Simulation summary

r²SCAN+rVV10 run on RbAlF4 (rubidium aluminum fluoride) (P-62m) finished: volume of the unit cell = 256.1 Å³, number of atoms in the cell = 18
GGA-PBE run on Zn-Y-Ag compound ZnY6Ag (P-6m2) finished: volume of the unit cell (8 atoms) = 219.5 Å³
r²SCAN+rVV10 run on Ta2NbI7 (tantalum niobium iodide) (I4/mmm) finished: volume of the unit cell (Z = 4) = 1398 Å³
r²SCAN run on CuBSeS (Cc) finished: volume of the unit cell = 246.6 Å³, number of formula units Z = 4
PET-OMat-S (machine-learned potential) run on InP (indium phosphide) (P42/mnm) finished: volume of the unit cell (Z = 4) = 223.0 Å³
GGA-PBE run on K2HN (R3m) finished: volume of the unit cell (hexagonal axes) = 258.9 Å³, number of formula units Z = 3, volume per atom = 21.57 Å³
HSE run on CsMgF3 (Pm-3m) finished: volume of the unit cell = 74.65 Å³, number of formula units Z = 1, volume per atom = 14.93 Å³
r²SCAN run on α-Mn2GeO4 finished: volume of the unit cell (28 atoms) = 338.2 Å³